Simulation summary

Q: What does r²SCAN with HSE06 band edges give for the F self-interstitial (Fᵢ) in CaF₂ (space group Fm3̄m, #225) (in the growth that favours it most)?
A: The defect formation energy at the valence band maximum (q = +1) is 1.18 eV, the defect formation energy at the valence band maximum (q = 0) is 1.99 eV and the defect formation energy at the valence band maximum (q = -1) is 4.03 eV.

Q: What does r²SCAN+rVV10 with HSE06 band edges give for Te on As's site in BaGa2As2 (space group P21/c) (site 4e at 0.24 0.68 0.05, in the growth that favours it most) (remark: further charges may be stable)?
A: The defect formation energy at the valence band maximum (q = +1) is 0.60 eV, the defect formation energy at the valence band maximum (q = 0) is 2.13 eV and the defect formation energy at the valence band maximum (q = -1) is 3.63 eV.

Task: estimate the r²SCAN with HSE06 band edges result for a La substitutional on Sr (La_{Sr}) in Sr₄Nb₂O₉ (space group P6₃/m, #176) (site 2b at 0 0 0, in the growth that favours it most) (remark: further charges may be stable).
Answer: defect formation energy at the valence band maximum (q = +1) -3.93 eV and defect formation energy at the valence band maximum (q = 0) 0.38 eV

Q: What does r²SCAN with HSE06 band edges give for a Sm substitutional on Y (Sm_{Y}) in yttrium gallium garnet (Y₃Ga₅O₁₂) (in the growth that favours it most)?
A: The defect formation energy at the valence band maximum (q = 0) is 0.10 eV.